| compound | symmetry | theory | unit cell volume (Z = 1) [Å³] | volume per atom [Å³] |
|---|---|---|---|---|
| PrLaLi2O2Te2 | P4mm | r2SCAN | 172.0 | 21.50 |
| RuIr2Cu | P4/mmm | r2SCAN+rVV10 | 53.63 | 13.41 |